Calculations on tetragonal ScNbCu<sub>4</sub>Ga<sub>2</sub> intermetallic (space group P4/mmm) with GGA-PBEsol yield a volume of the unit cell (Z = 1) of 114.1 Å³ and a volume per atom of 14.26 Å³.
Calculations on tetragonal LaCo<sub>2</sub>Ge<sub>2</sub> (lanthanum cobalt germanide) (space group I4/mmm) with optB88-vdW yield a volume of the unit cell (10 atoms) of 175.2 Å³.
Calculations on monoclinic Ag<sub>2</sub>Cu<sub>3</sub>Al<sub>2</sub> intermetallic (space group C2/m) with GGA-PBEsol yield a volume of the unit cell (Z = 2) of 193.5 Å³ and a volume per atom of 13.82 Å³.
Calculations on BaSrPd2Zn2 (space group P-3m1) with MS-B86bl yield a volume of the unit cell (6 atoms) of 154.6 Å³ and a volume per atom of 25.76 Å³.
Calculations on hexagonal Au<sub>6</sub>In<sub>2</sub>SnSb (gold indium tin antimonide) (space group P-6m2) with r²SCAN yield a volume of the unit cell (10 atoms) of 220.1 Å³ and a volume per atom of 22.01 Å³.
Calculations on tetragonal Rb<sub>2</sub>CsIrCl<sub>6</sub> (rubidium cesium iridium chloride) (space group I4/m) with HSE06 yield a volume of the unit cell (Z = 2) of 660.8 Å³.
With PET-OMat-S+D3(BJ) (machine-learned potential), we obtain for tetragonal NaBeSb (sodium beryllium antimonide) (space group P4/nmm) a volume of the unit cell (6 atoms) of 121.9 Å³.
Calculations on rhombohedral Li<sub>3</sub>Ru<sub>2</sub>CuSi<sub>2</sub> (lithium ruthenium copper silicide) (space group R-3m) with GGA-PBEsol yield a volume of the unit cell (hexagonal axes) of 301.7 Å³ and a number of formula units Z of 3.
With r²SCAN, we obtain for tetragonal Ta<sub>2</sub>Ge (tantalum germanide) (space group I4/mmm) a volume of the unit cell of 101.9 Å³ and a number of formula units Z of 2.
With r²SCAN, we obtain for monoclinic Pb<sub>5</sub>Ge<sub>7</sub> (lead germanide) (space group C2) a volume of the unit cell of 623.9 Å³ and a number of atoms in the cell of 24.
With r²SCAN, we obtain for tetragonal Ba<sub>2</sub>CuOsO<sub>6</sub> (barium copper osmium oxide) (space group I4/mmm) a volume of the unit cell of 266.6 Å³ and a number of atoms in the cell of 20.
With r²SCAN, we obtain for cubic Mo<sub>3</sub>Rh intermetallic (space group Pm-3n) a volume of the unit cell of 121.7 Å³ and a number of formula units Z of 2.